Simulation summary

hexagonal nickel monoselenide (P63/mmc) by DFT (r2SCAN) -> unit-cell volume 64.56 Å³, number of atoms in the cell 4
Al3NiCoRu (P4mm) by DFT-PBE -> volume of the unit cell 74.91 Å³, number of formula units Z 1, volume per atom 12.48 Å³
Fe6BSi2 (P-62m) by hybrid DFT (HSE06) -> cell volume V 98.89 Å³, number of formula units Z 1
In5GaAl2As8 (Pm) by PET-OMat-S (machine-learned potential) -> unit-cell volume 435.8 Å³, number of formula units Z 1
C18H10Te4 (P-1) by DFT (LDA) -> unit cell volume (32 atoms) 368.5 Å³, volume per atom 11.52 Å³
SrPt3Sb (P4mm) by DFT-PBE -> cell volume V (5 atoms) 108.7 Å³, volume per atom 21.74 Å³
wurtzite GaP (P63mc) by GFN1-xTB (tight binding) -> unit-cell volume 90.12 Å³, number of formula units Z 2
Al3BAs3Sb (Amm2) by DFT (r2SCAN) -> cell volume V (Z = 2) 350.2 Å³
Sn2CsBr5 (I4/mcm) by r2SCAN+rVV10 -> conventional cell volume (32 atoms) 1079 Å³, volume per atom 33.71 Å³
LaPS4 (I-4) by DFT-PBEsol -> unit cell volume 246.3 Å³, number of formula units Z 2
Pt3Ni3P2 (P-4m2) by PET-OMat-S (machine-learned potential) -> conventional cell volume 105.5 Å³, number of formula units Z 1
FeMnCaSi2 (I-4m2) by MACE-MPA-0 (machine-learned potential) -> cell volume 156.9 Å³, number of formula units Z 2